First-principles data

Th3P4-type trihafnium tetranitride, C_N
functional: HSE06
(+/-) CTL above the VBM: 0.68 eV
(+/-) CTL below the CBM: 1.27 eV

CsPbRhCl6 (P312)
functional: r2SCAN+rVV10
ΔE(VB1–VB2): 0.35 eV